Calculated properties

* monoclinic Nb₂B₃ (C2/c, No. 15), substitutional Hf on the Nb site (12-fold site), sublattice concentration 1/20: r2SCAN+SOC density of states within about 0.4 eV of the Fermi level 0.270 states/eV per atom
* Pb2TiNbO6 (P4/mmm): r2SCAN density of states within about 0.4 eV of the Fermi level 0.261 states/eV per atom
* monoclinic NbSn₃S₂Se₆ (P2/m, No. 10): rev-vdW-DF2 density of states within about 0.4 eV of the Fermi level 0.300 states/eV per atom
* orthorhombic IrNi₂CuAl₄ (Pmm2, No. 25), neutral Ir vacancy (next to 8 Al, 3 Cu and 3 Ir), supercell size: 32 atoms: PBEsol density of states within about 0.4 eV of the Fermi level 0.339 states/eV per atom
* tetragonal Ca₃W₂N₆ (I4/mmm, No. 139), -3.6% (001) biaxial strain: MS1 density of states within about 0.4 eV of the Fermi level 0.092 states/eV per atom
* cubic YNi₃Al₄ (Im-3m, No. 229): HSE06 density of states within about 0.4 eV of the Fermi level 0.585 states/eV per atom
* monoclinic Sc₆AsP₂Sb₃ (C2/m, No. 12): optB88-vdW density of states within about 0.4 eV of the Fermi level 0.245 states/eV per atom